r²SCAN run on IrCu2Al4 (#65) finished: minimum copper–aluminum bond distance d_min = 2.52 Å, minimum iridium–aluminum bond distance d_min = 2.53 Å
r²SCAN run on Ag6InGa8 (#148) finished: smallest gallium–gallium separation d_min = 2.65 Å, minimum silver–gallium bond distance d_min = 2.69 Å, minimum silver–indium bond distance d_min = 2.93 Å